Calculated properties

In experiments on SrWO4 (I41/a), the refractive index is 1.8719 (at 589 nm, along c). In experiments on SrWO4 (scheelite, I41/a), the refractive index is 1.9267 (single crystal, at 435.8 nm, in the basal plane, minimum deviation prism). SrWO4 (P4/nbm) was studied in r2SCAN shifted to the HSE06 gap, where its refractive index at 589 nm (across c) equals 1.94 and its refractive index at 589 nm (along c) equals 2.01.